## La2PtGa10 (space group No. 139)
r²SCAN results
plasma frequency ωp: 3.37 eV
r.m.s. Fermi speed: 6.23 ×10⁵ m/s
figure of merit ρ0λ: 30.5 ×10⁻¹⁶ Ω m²
smallest intraband plasma frequency: 2.33 eV
ħω_p (max): 3.78 eV
best-axis ρλ: 25.3 ×10⁻¹⁶ Ω m²

## Cu2InGaTe4 (space group No. 121), (001) plane strained biaxially by +1%
LDA results
E(ε) − E(0): 1.073 meV per atom
average of the two in-plane principal stresses (tension taken as positive): 0.606 GPa